First-principles data

* CsTl4Cl5 (space group Immm, no. 71): r2SCAN+rVV10 volume 33.9 Å^3/atom
* In2Ga3P4As (space group Cm, no. 8): GW (G0W0@r2SCAN) calculated lowest direct bandgap 1.743 eV